Computed values

At the r2SCAN+rVV10 level, PbCa5Te6 (C2/m) shows a mean Bader basin volume (Ca) of 14.9 Å³, a mean Bader basin volume (Pb) of 26.5 Å³ and a mean Bader basin volume (Te) of 48.1 Å³.
At the r2SCAN+rVV10 level, SnAg2Se3 (Imm2) shows a mean Bader basin volume (Ag) of 23.7 Å³, a mean Bader basin volume (Sn) of 22.3 Å³ and a mean Bader basin volume (Se) of 31.5 Å³.
According to r2SCAN+rVV10, Ba2HfAs3 (Cmcm) has a mean Bader basin volume (Ba) of 28.8 Å³, a mean Bader basin volume (Hf) of 15.7 Å³ and a mean Bader basin volume (As) of 35.5 Å³.
At the DFT-r2SCAN level, CdCuSm (P-62m) shows a mean Bader basin volume (Sm) of 20.2 Å³, a mean Bader basin volume (Cu) of 20.3 Å³ and a mean Bader basin volume (Cd) of 23.8 Å³.
At the DFT-r2SCAN level, SrPd3B (I4mm) shows a mean Bader basin volume (Sr) of 16.0 Å³, a mean Bader basin volume (Pd) of 19.3 Å³ and a mean Bader basin volume (B) of 8.9 Å³.
According to r2SCAN+rVV10, C10H8Cl2O3 (Cc) has a mean Bader basin volume (C) of 9.3 Å³, a mean Bader basin volume (H) of 5.5 Å³, a mean Bader basin volume (O) of 15.9 Å³ and a mean Bader basin volume (Cl) of 28.7 Å³.
According to DFT-r2SCAN, WGaBiO6 (P-31c) has a mean Bader basin volume (Bi) of 17.7 Å³, a mean Bader basin volume (Ga) of 6.9 Å³, a mean Bader basin volume (W) of 8.6 Å³ and a mean Bader basin volume (O) of 13.5 Å³.
According to r2SCAN+rVV10, C14H18Ag2I4N2 (P-1) has a mean Bader basin volume (Ag) of 23.4 Å³, a mean Bader basin volume (C) of 10.1 Å³, a mean Bader basin volume (N) of 11.3 Å³, a mean Bader basin volume (H) of 6.1 Å³ and a mean Bader basin volume (I) of 49.1 Å³.
According to DFT-r2SCAN, Ga2V6P (P-62m) has a mean Bader basin volume (V) of 11.9 Å³, a mean Bader basin volume (Ga) of 18.3 Å³ and a mean Bader basin volume (P) of 16.4 Å³.
According to DFT-r2SCAN, AuY3S6 (P-1) has a mean Bader basin volume (Y) of 14.6 Å³, a mean Bader basin volume (Au) of 21.4 Å³ and a mean Bader basin volume (S) of 27.6 Å³.
According to r2SCAN+U, K2NaUBr6 (P21/c) has a mean Bader basin volume (K) of 23.0 Å³, a mean Bader basin volume (Na) of 9.8 Å³, a mean Bader basin volume (U) of 22.7 Å³ and a mean Bader basin volume (Br) of 44.4 Å³.
According to DFT-r2SCAN, AuCu2Sc3 (P4/mmm) has a mean Bader basin volume (Sc) of 11.4 Å³, a mean Bader basin volume (Cu) of 22.5 Å³ and a mean Bader basin volume (Au) of 27.4 Å³.
At the DFT-r2SCAN level, Am2Sn2O7 (Fd-3m) shows a mean Bader basin volume (Am) of 17.4 Å³, a mean Bader basin volume (Sn) of 10.1 Å³ and a mean Bader basin volume (O) of 13.2 Å³.
According to DFT-r2SCAN, Ir6Nb3Zr (P2_1/m) has a mean Bader basin volume (Zr) of 11.7 Å³, a mean Bader basin volume (Nb) of 12.3 Å³ and a mean Bader basin volume (Ir) of 18.2 Å³.
At the DFT-r2SCAN level, FrPN2 (C2/c) shows a mean Bader basin volume (Fr) of 40.1 Å³, a mean Bader basin volume (P) of 3.9 Å³ and a mean Bader basin volume (N) of 19.6 Å³.
At the DFT-r2SCAN level, AlFe8Ta2Ti (P3m1) shows a mean Bader basin volume (Ti) of 10.2 Å³, a mean Bader basin volume (Ta) of 15.8 Å³, a mean Bader basin volume (Fe) of 13.2 Å³ and a mean Bader basin volume (Al) of 10.0 Å³.